Simulation summary

We ran r²SCAN on NdPd2Si (space group Pnma) and found that its ΔSC (no 4f moments) is 0.092 meV, its London penetration length excluding 4f moments is 100 nm, its ξ (no 4f moments) is 470 nm, its electronic heat capacity coefficient renormalised by electron-phonon coupling is 5.8 mJ/(K² mol of formula units), its sum of the spin-up and spin-down DOS at the Fermi energy is 0.42 per eV per atom and its Drude plasma energy is 2.3 eV.